Simulation summary

According to r²SCAN+rVV10, the hexagonal Mg (10-10)/zircon-type YVO4 (110) interface (remark: this method failed a lab check: work of separation) has a work of separation of 0.998 J/m².
According to r²SCAN+rVV10, the hexagonal AgCoO2 (0001)/rhombohedral MoS2 (0001) interface has a work of separation of 1.20 J/m², a shortest distance across of 2.29 Å and an interface dipole of -0.60 eV.
According to r²SCAN+rVV10, the orthorhombic YGe (111)/cubic Si (110) interface (remark: this method failed a lab check: work of separation) has a work of separation of 2.24 J/m².
According to r²SCAN+rVV10, the tetragonal Hf2Ge (101)/cubic VH2 (111) interface has a work of separation of 2.49 J/m², a shortest distance across of 2.00 Å and a contact potential of -1.03 eV.
At the r²SCAN+rVV10 level, the tetragonal Cu2ZnGeSe4 (001)/orthorhombic AlInN2 (100) [wurtzite (11-20)] interface shows a work of separation of 1.28 J/m², a shortest distance across of 1.92 Å and an interface dipole of -0.0561 eV.
According to r²SCAN+rVV10, Immm CsS(010) on C2/c Y2GeO5(20-1) has a work of separation of 0.525 J/m², a shortest distance across of 2.54 Å and an interface dipole of -0.377 eV.
According to r²SCAN+rVV10, the β-W (111)/trigonal HfS2 (0001) interface (remark: this method failed a lab check: work of separation) has a work of separation of 2.17 J/m².
According to r²SCAN+rVV10, the monoclinic AlWO4 (20-1)/tetragonal ZnSiAs2 (101) interface has a work of separation of 0.565 J/m², a shortest distance across of 2.02 Å and an interface dipole of 0.797 eV.